DFT results

## Y₃Pd₃Ga₈ (Immm, no. 71)
r²SCAN results
density: 7.51 g/cm³
energy above competing phases: -1 meV/atom
cohesive energy: 4.16 eV/atom
states at Fermi level: 0.37 per eV per atom

## Y₈Ge₅As (I4̄, no. 82)
r²SCAN results
field gradient Vzz (As): 8.12 ×10²¹ V/m²
field gradient's asymmetry (As): 0.00
quadrupole coupling size (As): 61.0 MHz
highest NQR line (As): 30.5 MHz

## Ba₂YGeS₅ (Cmc2₁, no. 36), hole carriers
HSE06 + SOC results
Seebeck coefficient at 900 K (doping 1e+18 per cm³): 0 μV/K
Seebeck coefficient at 900 K (doping 1e+19 per cm³): -1 μV/K
Seebeck coefficient at 900 K (doping 1e+20 per cm³): -1 μV/K
Seebeck coefficient at 900 K (doping 1e+21 per cm³): -5 μV/K

## Pd₂B (010) (Pnnm)/RbHgF₃ (110) (Pm3̄m)
r²SCAN+rVV10 results
remark: this method failed a lab check: work of separation
work of separation: 1.75 J/m²

## beryllonite (NaBePO4) (P21/c)
HSE results
formation energy: -2.58 eV/atom

## Au₅In (C2/m, no. 12)
r²SCAN results
bulk modulus: 136 GPa

## CaMg₂Rh (Cmcm, no. 63)
r²SCAN results
colour CIELAB (L*): 82
colour CIELAB (a*): 0.00
colour CIELAB (b*): 3
colour CIELAB (C*): 3

## PtPb₂ (I4/mcm, no. 140)
r²SCAN results
formation energy: -0.17 eV/atom

## dhcp Co (P63/mmc)
r²SCAN results
largest atomic moment: 1.92 μB
magnetisation: 1.94 T
size of the spin polarisation at Fermi level: 59 %
lead of parallel spins over the best other order: 148 meV per magnetic atom
experiment: Co (hcp, P63/mmc): saturation magnetisation 1.76 T; Co (phase not stated): ordered moment 1.71 μB (for Co, net of 3d and 4s parts, neutron diffraction)

## Cu₂CoSiO₅ (111̄) (C2/m, no. 12), half a layer of Cu termination above Cu and O, from the bulk band edges
HSE results
surface ionization energy: 7.03 eV

## SrRhCu (Imma, no. 74)
r²SCAN results
interband ε2 (0.5 eV): 45
interband ε2 (0.75 eV): 38
interband ε2 (1 eV): 26
interband ε2 (1.25 eV): 27
interband ε2 (1.5 eV): 30
interband ε2 (2 eV): 18

## UHg₂ (P6/mmm, no. 191)
r²SCAN results
unscreened plasma energy of free electrons: 2.72 eV
lowest plasmon: 12.06 eV
plasmonic quality −ε1/ε2 at 633 nm: 0.15
sunlight absorbed by an opaque piece: 37 %
daylight through a 10 nm film: 18 %
mean interband ε2 from 800 to 2500 nm: 48

## Ru2Ni3Ag3 (Pmm2)
PBEsol+DMFT results
largest lasting moment of a d shell in the paramagnet: 0.813 μB
largest instantaneous moment of a d shell: 1.683 μB
mass enhancement of the quasiparticles: 1.875

## Sr₂FeAlO₆ (Fm3̄m, no. 225)
r²SCAN+U results
electrons per atom (filled shells, Fe 3d): 5.6
band centre from the Fermi level (filled shells, Fe 3d): -5.93 eV
electrons per atom (filled shells, Al 3p): 0.6
band centre from the Fermi level (filled shells, Al 3p): -4.41 eV
electrons per atom (filled shells, O 2p): 5.1
band centre from the Fermi level (filled shells, O 2p): -2.53 eV

## Sn(NH₂)₂F₂ (C2/m, no. 12)
r²SCAN+rVV10 results
mean on site force constant (Sn): 436 N/m
mean on site force constant (N): 651 N/m
mean on site force constant (H): 259 N/m
mean on site force constant (F): 104 N/m

## AlPSe4 (P-42c)
r²SCAN+rVV10 results
hole mass (in the ab plane): 1.1 m_e
hole mass (along c): 0.91 m_e